NaHS (#87), +2.4% biaxial strain in the (001) plane, other dimensions held | GW (G0W0 from r2SCAN) | computed smallest direct gap 5.061 eV